formula; space group; theory; remark; result
GaAs; -; SevenNet-l3i5+D3(BJ) (machine-learned potential); -; "cell volume V 183.5 Å³; number of atoms in the cell 8; volume per atom 22.94 Å³"
rhombohedral CrF3; R-3c, #167; r2SCAN+U; -; "volume of the unit cell (hexagonal axes) 278.4 Å³; number of atoms in the cell 24"
orthorhombic Y3Ir2Cu2Si4; Immm, #71; DFT-r2SCAN; -; "volume of the unit cell 387.4 Å³; number of atoms in the cell 22; volume per atom 17.61 Å³"
monoclinic Ni3Cu2Ga; P2/m, #10; DFT-HSE06; doubtful: it relaxed to a cell whose proportions differ from the given one's by over 8%; "cell volume V 68.18 Å³; number of atoms in the cell 6"
tetragonal TlPO4; I-4, #82; SevenNet-0 (machine-learned potential); doubtful: it relaxed to a cell whose proportions differ from the given one's by over 8%; "unit cell volume 227.7 Å³; number of formula units Z 2"
tetragonal CaCo2SiGe; I4mm, #107; DFT-PBEsol; -; cell volume (10 atoms) 150.5 Å³
triclinic K2MnSi4O10; P-1, #2; r2SCAN+U; -; unit-cell volume (Z = 2) 495.7 Å³
hexagonal Nb3SnS6; P6_322, #182; BEEF-vdW; -; "volume of the unit cell (Z = 2) 433.3 Å³; volume per atom 21.67 Å³"
orthorhombic Ru5ZnAl7; Cmmm, #65; DFT-r2SCAN; -; "cell volume V (Z = 4) 703.6 Å³; volume per atom 13.53 Å³"
AgHoO2; R-3m; DFT-HSE06; not the ground state; volume of the unit cell (hexagonal axes, Z = 3) 172.2 Å³
FePtNi2; Pmma; DFT-PBEsol; -; unit cell volume (8 atoms) 95.74 Å³
hexagonal AuZn5; P-62m, #189; DFT-r2SCAN; -; "volume of the conventional unit cell 87.29 Å³; number of formula units Z 1; volume per atom 14.55 Å³"
tetragonal Nb5Ru; P4/mmm, #123; AM05; -; unit cell volume (6 atoms) 101.3 Å³
orthorhombic Pd2Al; Pnma, #62; SevenNet-0 (machine-learned potential); -; "volume of the unit cell (12 atoms) 177.5 Å³; volume per atom 14.79 Å³"
rhombohedral Mo6Pt7; R-3m, #166; HISS; -; unit cell volume (hexagonal axes, Z = 3) 601.4 Å³
trigonal CdMg5Te6; P3m1, #156; PET-OMat-S (machine-learned potential); -; volume of the unit cell (Z = 1) 418.2 Å³